r²SCAN gives monoclinic Y₂PtSn₂ intermetallic in #12 a C46 of 2.1 GPa.

r²SCAN predicts that monoclinic Lu₆Ge₄O₁₇ in #13 has a C44 of 34.7 GPa, a C55 of 82.2 GPa, a C66 of 50.7 GPa, a C15 of -7.7 GPa, a C25 of -5.4 GPa and a C35 of 5.8 GPa.

r2SCAN+U predicts that post-spinel NaMn₂O₄ has a C11 of 241 GPa, a C12 of 59.1 GPa, a C13 of 56.0 GPa, a C22 of 384 GPa, a C23 of 73.7 GPa and a C33 of 145 GPa.

r²SCAN gives orthorhombic lead scandium sulfide (PbSc₂S₄) in #62 a C11 of 103 GPa, a C12 of 40.8 GPa, a C13 of 55.4 GPa, a C22 of 137 GPa, a C23 of 53.5 GPa and a C33 of 136 GPa.

r²SCAN predicts that BaCo2Ga2 in Fddd has a C11 of 56.5 GPa, a C12 of 35.8 GPa, a C13 of 47.9 GPa, a C22 of 106 GPa, a C23 of 62.2 GPa and a C33 of 100 GPa.

r²SCAN gives orthorhombic yttrium manganese boride (Y₃MnB₇) in #63 a C11 of 337 GPa, a C12 of 82.2 GPa, a C13 of 67.4 GPa, a C22 of 322 GPa, a C23 of 75.7 GPa and a C33 of 369 GPa.

r2SCAN+U gives trigonal manganese palladium iridium oxide (MnPdIrO₆) in #163 a C11 of 255 GPa, a C12 of 92.5 GPa, a C13 of 61.0 GPa, a C33 of 119 GPa, a C44 of 55.6 GPa and a C15 of -28.5 GPa.

r2SCAN+U gives tetragonal titanium oxide (Ti₄O₅) in #87 a C16 of -41.5 GPa.

r²SCAN predicts that triclinic La₃RuZn intermetallic in #2 has a C11 of 47.0 GPa, a C12 of 23.9 GPa, a C13 of 30.2 GPa, a C22 of 55.9 GPa, a C23 of 27.2 GPa and a C33 of 79.9 GPa.

r²SCAN gives Nb4AlB in P4/mcc a C11 of 286 GPa, a C12 of 152 GPa, a C13 of 125 GPa, a C33 of 324 GPa, a C44 of 138 GPa and a C66 of 121 GPa.

r2SCAN+rVV10 gives monoclinic La₆GeAs₅ in #12 a C11 of 113 GPa, a C12 of 41.1 GPa, a C13 of 53.1 GPa, a C22 of 113 GPa, a C23 of 53.0 GPa and a C33 of 100 GPa.

r²SCAN gives monoclinic Y₃Ag₄Ga₂ intermetallic in #12 a C44 of 33.8 GPa, a C55 of 33.8 GPa, a C66 of 32.9 GPa, a C15 of -13.8 GPa, a C25 of -13.9 GPa and a C35 of -15.8 GPa.

r2SCAN+rVV10 and r2SCAN predicts that monoclinic AuBrF₆ in #4 has a C46 of 3.1 GPa.

r2SCAN+U gives triclinic ZnFeP₂O₇ in #2 a C11 of 129 GPa, a C12 of 108 GPa, a C13 of 75.1 GPa, a C22 of 260 GPa, a C23 of 97.0 GPa and a C33 of 186 GPa.

r2SCAN+rVV10 predicts that monoclinic yttrium tin telluride (Y₂SnTe₄) in #12 has a C46 of 2.4 GPa.

r2SCAN+U gives monoclinic Fe₆O₇F₅ in #5 a C11 of 228 GPa, a C12 of 63.6 GPa, a C13 of 105 GPa, a C22 of 338 GPa, a C23 of 75.0 GPa and a C33 of 258 GPa.

r²SCAN predicts that monoclinic SrAu₁₁Ga intermetallic in #12 has a C11 of 147 GPa, a C12 of 95.8 GPa, a C13 of 101 GPa, a C22 of 161 GPa, a C23 of 120 GPa and a C33 of 124 GPa.

r2SCAN+rVV10 predicts that CaBi2 in Cmcm has a C11 of 77.8 GPa, a C12 of 19.9 GPa, a C13 of 44.9 GPa, a C22 of 60.3 GPa, a C23 of 26.9 GPa and a C33 of 69.0 GPa.

r2SCAN+rVV10 predicts that triclinic C₁₂H₁₂Br₄CuN₂ in #2 has a C44 of 7.4 GPa, a C55 of 6.8 GPa, a C66 of 9.4 GPa, a C14 of 3.6 GPa, a C15 of -0.8 GPa and a C16 of 5.4 GPa.

r²SCAN gives monoclinic yttrium silver nitride (Y₆Ag₂N) in #14 a C46 of 0.6 GPa.

r2SCAN+rVV10 gives Ba2AgAuSb2 in P-6m2 a C11 of 112 GPa, a C12 of 41.8 GPa, a C13 of 25.3 GPa, a C33 of 62.1 GPa and a C44 of 27.9 GPa.

r²SCAN gives tetragonal titanium ruthenium boride (Ti₂RuB₂) in #127 a C11 of 557 GPa, a C12 of 96.2 GPa, a C13 of 135 GPa, a C33 of 436 GPa, a C44 of 203 GPa and a C66 of 201 GPa.

r2SCAN+U gives GdMo16O44 in P1 a C24 of -3.5 GPa, a C25 of 0.0 GPa, a C26 of 2.1 GPa, a C34 of -0.7 GPa, a C35 of 1.4 GPa and a C36 of 2.3 GPa.

r2SCAN+rVV10 gives monoclinic C₂H₇O₈PSr in #14 a C11 of 46.3 GPa, a C12 of 33.9 GPa, a C13 of 31.0 GPa, a C22 of 68.4 GPa, a C23 of 37.4 GPa and a C33 of 104 GPa.